First-principles data

compound; symmetry; theory; result
3C-gallium monophosphide; -; GFN1-xTB (tight binding); "volume of the conventional unit cell (8 atoms) 180.2 Å³; volume per atom 22.53 Å³"
In2PSb; R3m, #160; MACE-MPA-0 (machine-learned potential); "conventional cell volume (hexagonal axes) 374.4 Å³; number of formula units Z 3"
Sc3Th5; Cmmm, #65; r²SCAN; "volume of the conventional unit cell 475.2 Å³; number of formula units Z 2"
MnAl; Pm-3m; WC; cell volume (Z = 1) 24.81 Å³
Hg2Cd2MgS5; C2/m, #12; r²SCAN; "volume of the unit cell 404.8 Å³; number of formula units Z 2"
BiPb3InHg; P-6, #174; DFT-LDA; "conventional cell volume 164.3 Å³; number of formula units Z 1"
Bi4ThY3; Cmmm, #65; r2SCAN+rVV10; "cell volume V (16 atoms) 508.8 Å³; volume per atom 31.80 Å³"
Cu3Au-type Ag3Au; -; AM05; "cell volume 66.10 Å³; number of formula units Z 1; volume per atom 16.52 Å³"
rock salt boron nitride; -; DFT-LDA; unit cell volume (8 atoms) 41.52 Å³
C54 titanium disilicide; -; GGA-PBE; "volume of the conventional unit cell 339.7 Å³; number of formula units Z 8"
Mg2SeS; Pnma, #62; r²SCAN; "unit cell volume (16 atoms) 393.1 Å³; volume per atom 24.57 Å³"
IrSc3O6; R-3, #148; HSE; "cell volume V (hexagonal axes) 699.0 Å³; number of formula units Z 6"
Al2SbAs; P4/mmm, #123; r²SCAN; "volume of the conventional unit cell 84.05 Å³; number of atoms in the cell 4"
ScCuSiS4; I-4, #82; r²SCAN; "unit-cell volume 308.7 Å³; number of atoms in the cell 14; volume per atom 22.05 Å³"
AuMnZr6; Pmmm, #47; GGA-PBEsol; "unit-cell volume 158.3 Å³; number of formula units Z 1"
IrRuO4; I4_1md, #109; HSE; "unit cell volume 247.7 Å³; number of atoms in the cell 24"